orthorhombic potassium copper selenide KCu8Se2 (Cmmm, orthorhombic)
functional: DFT (PBEsol)
E_form: -0.20 eV per atom